DFT results

KPd2F5 (space group Pnma) / r2SCAN / E_coh per atom 3.53 eV atom⁻¹ / mass density 4.74 g/cm³
NpCr2Na2S6 (space group C2/m) / r2SCAN / E_coh per atom 4.26 eV atom⁻¹ / mass density 4.15 g/cm³
TaS2I2 (space group P-1) / r²SCAN+rVV10 / E_coh per atom 4.18 eV atom⁻¹ / mass density 5.77 g/cm³ / DFT+SOC formation energy -0.686 eV atom⁻¹
Tl2CrNp2S6 (space group C2/m) / r²SCAN+rVV10 / E_coh per atom 4.63 eV atom⁻¹ / mass density 6.49 g/cm³
SrSbTe2F (space group P4/nmm) / r²SCAN+rVV10 / E_coh per atom 3.85 eV atom⁻¹ / mass density 5.69 g/cm³ / DFT+SOC formation energy -1.719 eV atom⁻¹
Ca8Sr3Ba (space group Cm) / r2SCAN / E_coh per atom 1.98 eV atom⁻¹ / mass density 2.08 g/cm³
PdLa4N2 (space group Cmcm) / r2SCAN / E_coh per atom 5.25 eV atom⁻¹ / mass density 7.14 g/cm³